Calculated properties

isotropic Eliashberg theory in r2SCAN predicts that cubic CV has an isotropic Eliashberg T_c of 18.1 K. Measurements on CV (Fm-3m) find a superconducting temperature of 3.2 K (NaCl type, after C+ ion implantation). isotropic Eliashberg theory in r2SCAN gives body-centered cubic Mo an isotropic Eliashberg T_c of 0.7 K. In experiments on it, the superconducting temperature is 0.92 K (bcc, bulk). isotropic Eliashberg theory in r2SCAN predicts that N₅NbZr₄ (space group I4/m) has an isotropic Eliashberg T_c of 13.8 K. Eliashberg theory (on r2SCAN's linear response, with PBEsol's spin-orbit correction) predicts that SbSc₄Te₄ (space group I4/m) (spin-orbit: if heavy) has an isotropic Eliashberg T_c of 0.0 K, a superconducting transition temperature from anisotropic Eliashberg theory in r2SCAN, including any correction for spin-orbit coupling of 0.0 K, an electron-phonon interaction constant λ of 0.22, an ω_log (r2SCAN, with any SOC correction) of 15.6 meV, a r2SCAN electronic specific heat coefficient γ, including any spin-orbit correction of 8.89 mJ/(mol K²) and a λ⟨ω²⟩ (r2SCAN, with any SOC correction) of 77 meV².